Calculated properties

| Compound | Symmetry | Functional | Remark | Result |
|---|---|---|---|---|
| Cs3Ag(CN)2 | No. 164 | DFT-r2SCAN | - | net magnetic moment 0.00 μB/formula unit |
| CuAuGeSe3 | No. 81 | r²SCAN+rVV10 | - | magnetic moment per formula unit 0.00 μB |
| KYCd2Te4 | No. 164 | r²SCAN+rVV10 | - | total spin moment 0.00 μB per formula unit |
| Fr2RhF5 | No. 123 | DFT-PBEsol | - | total magnetic moment per formula unit 0.15 μB |
| Sb5Se8 | F-43m | r²SCAN+rVV10 | - | total magnetic moment per formula unit 0.00 μB |
| Ta3WSe2S6 | No. 44 | r²SCAN+rVV10 | - | total spin moment 0.00 μB per formula unit |
| Li3Ni4ZnO8 | No. 166 | DFT-r2SCAN | another spin order may be lower | magnetic moment per formula unit 5.01 μB |
| Co3Ag3Sn2 | No. 115 | DFT-PBEsol | - | magnetic moment 0.49 μB per formula unit |
| Sr2MnReO6 | No. 12 | r²SCAN+U | - | net moment per formula unit 4.0 μB |
| L10 NiPt | - | revPBE | - | net magnetic moment per f.u. 0.95 μB |
| MgZnO2 | Cm | DFT-r2SCAN | - | net moment 0.00 μB/formula unit |
| NiTi7V7O24(PO4) | P1 | r²SCAN+U | - | total magnetic moment 0.00 μB per formula unit |
| MgMnSSe | No. 25 | DFT (LDA) | not the ground state | net magnetic moment 5.0 μB per formula unit |
| SrAuTeF | No. 67 | r²SCAN+rVV10 | - | net magnetic moment 0.00 μB per formula unit |
| KCuCl2 | No. 12 | r²SCAN+rVV10 | - | total spin moment 0.00 μB per formula unit |
| Th2CoC | Cmcm | DFT-r2SCAN | - | total spin moment per formula unit 0.00 μB |
| KNa2CuO2 | No. 107 | r²SCAN+rVV10 | - | total spin moment per formula unit 0.00 μB |
| Y3Rh3Ga8 | Immm | DFT-r2SCAN | - | total moment μ_tot 0.00 μB per formula unit |
| TaCrC2 | No. 166 | DFT-PBEsol | another spin order may be lower | total moment μ_tot 1.61 μB per formula unit |
| CdCr2Si2O8 | No. 165 | PBE+U | - | total spin moment 0.00 μB per formula unit |
| TaNiGa | No. 63 | r²SCAN+rVV10 | the magnetic order is undecided | magnetic moment 0.84 μB/formula unit |
| Sc5As4Te | No. 194 | DFT-r2SCAN | - | net moment 0.00 μB/formula unit |
| monoclinic LaBO3 | - | DFT-r2SCAN | - | total moment μ_tot 0.00 μB per formula unit |
| Cr2FeCo9N3 | No. 164 | PBEsol+SOC | another spin order may be lower | magnetic moment 20.77 μB per formula unit |
| KSmO2 | No. 166 | DFT-r2SCAN | 4f moments left out | magnetic moment 0.00 μB/formula unit |
| FeCoPt | No. 44 | DFT-PBEsol | - | total magnetic moment per formula unit 4.72 μB |
| Mn3InC | No. 166 | DFT-PBE | - | total spin moment per formula unit 0.00 μB |
| Pb2Se3 | P-3m1 | rev-vdW-DF2 | - | magnetic moment 0.00 μB/formula unit |
| V2RuFe | No. 123 | RPBE | - | total magnetic moment 1.27 μB per formula unit |
| U2RhMg8 | No. 123 | TM | another spin order may be lower | net magnetic moment 6.49 μB/formula unit |
| U4Ir4TlIn | P4/m | PBEsol+SOC | another spin order may be lower | total magnetic moment 2.14 μB per formula unit |
| VGa4 | No. 229 | TM | other calculations of this phase find no net moment | total spin moment per formula unit 0.64 μB |